Calculated properties

r2SCAN predicts that Ag2Al5 (No. 12) has a formation enthalpy of 0.0 eV/atom.